| Formula | Space group | System | observed | Theory | Remark | Result |
|---|---|---|---|---|---|---|
| tetragonal SnO(001) on a rhombohedral MoS2(0001) substrate | - | - | - | r2SCAN+rVV10 with HSE06 band edges | - | valence band offset (film relative to the substrate) 1.02 eV; conduction band offset (film relative to the substrate) -0.15 eV |
| antiperovskite Mn4N | Pm-3m | - | saturation magnetisation = 0.23 T (cubic, 298 K) | r2SCAN+SOC | - | spin magnetisation 1.08 T |
| Mn2GeO4 (manganese orthogermanate) | P-42m | - | Mn2GeO4 (δ, Sr2PbO4 type, Pbam): density = 5.676 g/cm³ (X-ray density, quenched from high pressure, X-ray diffraction) | r2SCAN | - | ρ 4.22 g/cm^3; cohesive energy E_c 4.92 eV/atom |
| amorphous Hf18.18Si18.18N18.18O45.45 (at.%) | - | La-for-Hf substitution, site-averaged, E_F at the VBM, relative to dhcp La and hcp Hf | - | r2SCAN | the same calculation in HSE06 failed its lab check in oxides; a learned potential made the glass | formation energy E^f[X^q] at q = 0 2.07 eV; formation energy E^f[X^q] at q = -1 2.46 eV |
| GaSiS3 | P-31m | - | - | r2SCAN+rVV10 | - | bulk modulus divided by modulus of rigidity 1.94; longitudinal sound velocity 4.62 km s⁻¹; shear sound velocity 2.55 km s⁻¹; v_m 2.84 km s⁻¹; Debye temperature 312 K; theoretical minimum κ_L 0.74 W/mK |
| NH4K3Na3Tl3Be4InAlF22 | P1 | - | - | r2SCAN+rVV10 | - | ΔH_f -2.80 eV/atom |
| CsK2Sb | Fm-3m | - | - | r2SCAN+rVV10 | - | rms vibrational amplitude of cesium along a single axis at T = 0 K 0.059 Å; rms vibrational amplitude of potassium along a single axis at T = 0 K 0.069 Å; rms vibrational amplitude of antimony along a single axis at T = 0 K 0.048 Å |
| Cu2HfP2 | P-3m1 | - | - | HSE06 | - | cell volume per atom 15.4 Å^3/atom |
| Pd6CuAs | I4/mmm | - | - | r2SCAN | - | maximum ρλ over the transport axes 18.0 ×10⁻¹⁶ Ω m² |
| K2[B(OH)3](C2O4) | Pnma | - | - | r2SCAN+rVV10 | - | rate of change of the band gap with pressure -9.6 meV/GPa; calculated volumetric deformation potential of the energy gap 0.26 eV; calculated dE_g^dir/d ln V 0.23 eV; B 27.0 GPa |
| CaNbPd6 | P4/mmm | - | - | HSE06 | doubtful | DOS within ~0.4 eV of E_F 0.224 states/eV per atom |
| Zr3O2 | Amm2 | - | - | r2SCAN | - | ρ 6.70 g/cm^3; cohesive energy E_c 6.86 eV/atom; electronic DOS g(E_F) 0.169 per eV per atom |
| NbFeGe | Pnma | (100) surface, 12.5 Å film | - | LDA | - | work function Φ 5.07 eV |
| AgCuAl2Te2Se2 | C2 | - | - | r2SCAN+rVV10 | - | bulk elastic modulus 60 GPa |
| Ba7Ca(O2)8 | I4/mmm | - | - | r2SCAN | - | total magnetic moment per atom 0.00 μB/atom |
| Ba2Au3Ga4Ge | P-4m2 | - | - | r2SCAN | - | plasma energy ħω_p 3.86 eV; Fermi-surface rms average of v_F 5.07 ×10⁵ m/s; resistivity–mean free path product (ρλ) 18.0 ×10⁻¹⁶ Ω m²; lowest free-carrier plasma energy 2.10 eV; largest principal plasma frequency 4.49 eV; ρ_0λ along the best axis 13.7 ×10⁻¹⁶ Ω m² |